r2SCAN with HSE06 band edges run on Dion–Jacobson layered perovskite CsBa2Ta3O10, Ti_Ta center, 1d site at (0.5, 0.5, 0.5) (remark: further charges may be stable) finished: emission width at 300 K (electron capture at charge 0) = 0.63 eV
r2SCAN with HSE06 band edges run on Ca4GeN4 (P21/c), interstitial N finished: emission width at 300 K (hole capture at charge 0) = 0.55 eV
r2SCAN with HSE06 band edges run on orthorhombic Y2W3O12, Y_i center (remark: further charges may be stable) finished: emission width at 300 K (hole capture at charge +2) = 0.81 eV
HSE run on hawleyite (CdS), P_S center finished: emission width at 300 K (electron capture at charge 0) = 0.36 eV
r2SCAN+rVV10 with HSE06 band edges run on monoclinic Cs2Ac2ZrSe6 (cesium actinium zirconium selenide) (C2/m, No. 12), Al_Zr center finished: emission width at 300 K (electron capture at charge 0) = 0.49 eV
r2SCAN with HSE06 band edges run on ScVO2(SeO3)2 (P21/c), Mo on V's site finished: emission width at 300 K (hole capture at charge 0) = 0.65 eV
r2SCAN with HSE06 band edges run on zinc-blende GaAs (F-43m), Pb on Ga's site finished: emission width at 300 K (hole capture at charge 0) = 0.20 eV
r2SCAN with HSE06 band edges run on Y2Hf2O5Se2 (I4/mmm), Zr on Y's site finished: emission width at 300 K (hole capture at charge 0) = 0.49 eV